formula  symmetry  case  functional  adhesion work on the Mg(0001) surface (r2SCAN meta-GGA) [J/m²]
Sc3GaO  Pm-3m  partner: Mg(0001)  DFT-r2SCAN  1.86